DFT results

crystal  symmetry  theory  result
Sc3CuGa2  P-3m1, no. 164  DFT-r2SCAN  volume of the conventional unit cell (12 atoms) 217.8 Å³
U2Ta3Ge4  Pnma, no. 62  DFT-r2SCAN  volume of the unit cell 680.4 Å³; number of formula units Z 4
Cd2SeTe  R-3m, no. 166  PET-OMAD-S (machine-learned potential)  unit-cell volume (hexagonal axes) 295.3 Å³; number of formula units Z 3
MgZrO3  R-3, no. 148  WC  volume of the conventional unit cell (hexagonal axes, Z = 6) 349.5 Å³
Ir2CuPtAl4  C222, no. 21  DFT (LDA)  conventional cell volume 215.6 Å³; number of formula units Z 2
B2PSb  P-4m2, no. 115  DFT (LDA)  volume of the unit cell (4 atoms) 56.67 Å³; volume per atom 14.17 Å³
ordered Ba0.5Sr0.5Hf0.5Ti0.5O3  I-4, no. 82  SevenNet-0 (machine-learned potential)  volume of the unit cell 271.2 Å³; number of atoms in the cell 20
B1 HfN  -  DFT-PBEsol  cell volume 91.20 Å³; number of formula units Z 4
Li4CdZnIn4Se4S6  Pmc2_1, no. 26  r2SCAN+rVV10  cell volume 947.2 Å³; number of formula units Z 2
In2LiGe  F-43m, no. 216  MS2  cell volume (16 atoms) 339.2 Å³
TiPtCu4  F-43m, no. 216  r2SCAN-L  volume of the conventional unit cell 309.7 Å³; number of formula units Z 4
MgGa  C2/m  DFT-PBEsol  cell volume V 151.2 Å³; number of atoms in the cell 8
Zn2IrPd5  Cmmm, no. 65  DFT-r2SCAN  unit cell volume (Z = 2) 231.5 Å³
KBa2PuO6  P2_1/c, no. 14  DFT-r2SCAN  cell volume 353.4 Å³; number of atoms in the cell 20; volume per atom 17.67 Å³
ordered Ba0.5Ca0.5F  C2/m, no. 12  r2SCAN0+SOC  cell volume (8 atoms) 209.3 Å³; volume per atom 26.17 Å³
CaY2InN  P4/mmm, no. 123  DFT (LDA)  cell volume V (5 atoms) 106.1 Å³